Simulation summary

1. trigonal Ho$_2$CF$_2$ (space group P-3m1): DFT-r2SCAN unit cell volume (5 atoms) 71.80 Å³
2. tetragonal Mg$_4$NbO$_5$ (space group I4/m): DFT-r2SCAN cell volume 197.2 Å³, number of atoms in the cell 20